DFT results

When Fe₃CuNi₂Ge₂ (space group Fmmm) is calculated with DFT (PBEsol), the volume of the conventional unit cell (32 atoms) is 363.5 Å³.
When Hg2SSe (space group Cm) is calculated with Stillinger-Weber (force field), the unit cell volume is 637.8 Å³, the number of formula units Z is 6 and the volume per atom is 26.58 Å³.
We ran PET-OMat-S (machine-learned potential) on Ga2Al2N3Sb (space group P3m1) and found that its volume of the conventional unit cell (Z = 1) is 119.1 Å³.
We ran SevenNet-0 (machine-learned potential) on ErInCu4 (space group F-43m) and found that its volume of the unit cell is 374.3 Å³, its number of formula units Z is 4 and its volume per atom is 15.59 Å³.